Calculated properties

Within r2SCAN+rVV10, AgF2 (Cmce, no. 64) is found to have an energy separation to the next valence band of the same spin of 0.65 eV.
Within r2SCAN+rVV10, BaReCl6 (R-3, no. 148) is found to have a calculated direct band gap of 1.91 eV and a calculated band-gap energy (incl. SOC) of 1.61 eV.
Within r2SCAN+rVV10, Sr2LaIr (Amm2, no. 38) is found to have a ρλ product along the least favorable axis of 67.6 ×10⁻¹⁶ Ω m².
CaLa2TiO6 (P21/c, no. 14) was studied in DFT (r2SCAN), where its elastic constant C46 equals 7.8 GPa.
Within r2SCAN+rVV10, GeAs2 (Pbam) is found to have an elastic constant C44 of 11.2 GPa, an elastic constant C55 of 34.1 GPa and an elastic constant C66 of 15.4 GPa.
Ti5CuSb3 (P63/mcm, no. 193) was studied in DFT (r2SCAN), where its ħω_p (intraband, unscreened) equals 2.57 eV, its lowest principal unscreened plasma frequency equals 2.13 eV, its lowest-energy plasmon equals 17.79 eV, its plasmonic FOM (−Re ε/Im ε) at 633 nm equals 0.07, its αs (opaque sample) equals 47 % and its visible transmittance T_vis at a film thickness of 10 nm equals 30 %.
Co2TiGe (P63/mmc) was studied in DFT (r2SCAN), where its volume per atom equals 13 A^3/atom.
Hg2Zn3S3Te2 (R3m, no. 160) was studied in DFT (PBEsol), where its volume per atom equals 25 A^3/atom.
Within r2SCAN+rVV10, CsBiHgCl6 (P312) is found to have a chlorine electric field gradient (Vzz) of -9.00 ×10²¹ V/m², a chlorine electric field gradient (EFG) asymmetry parameter of 0.56, a modulus of the chlorine nuclear quadrupole coupling e²Qq/h of 17.8 MHz and a highest-frequency Cl NQR line of 9.35 MHz.
CNH6F (R3m, no. 160) (+1.5% equibiaxial strain in (0001), other strain components zero) was studied in HSE06+BSE, where its binding energy of the lowest zero-momentum exciton equals 2.063 eV, its photon energy of the first optically allowed exciton resonance equals 6.337 eV and its n(589 nm) with excitonic effects equals 1.490.
Within r2SCAN+rVV10, MnZrTe3 (P21/m, no. 11) is found to have a shear modulus of elasticity of 28.3 GPa, an E of 72.9 GPa, a Poisson ratio (ν) of 0.29, a ρ of 6.58 g/cm³, a bulk modulus of 53.5 GPa and a universal anisotropy index A^U of 1.3.
K4RhO5 (I4) was studied in DFT (r2SCAN), where its electron DOS effective mass equals 21 m_0, its conduction band effective density of states Nc at 300 K equals 2.5e+21 cm^-3, its ΔE to next CB (same spin) equals 0.02 eV, its m*_DOS,h equals 20 m_0, its valence band effective density of states Nv at 300 K equals 2.3e+21 cm^-3 and its energy separation to the next valence band of the same spin equals 0.07 eV.
Mg3CaO4 (Pmmm, no. 47) was studied in DFT (PBEsol), where its ΔHf equals -2.8 eV/atom.
Ca4LaGa5 (P4/mmm, no. 123) was studied in DFT (r2SCAN), where its colour parameter L* equals 84, its a* equals -1, its CIELAB b* equals 6 and its CIELAB chroma C* equals 6.
Ba2Re6S11 (R-3c) was studied in r2SCAN shifted to the HSE06 gap, where its static refractive index n(0) equals 3.10, its high-frequency dielectric constant equals 9.59, its refractive index at a wavelength of 589 nm equals 3.59, its Δn (long-wavelength limit) equals 0.174, its birefringence value (Δn) at λ = 589 nm equals 0.453 and its direct-transition absorption onset at α = 1 × 10⁴ cm⁻¹ equals 2.15 eV.
Ru9Al3B8 (P-62m, no. 189) was studied in DFT (r2SCAN), where its ρλ product along the least favorable axis equals 100 ×10⁻¹⁶ Ω m².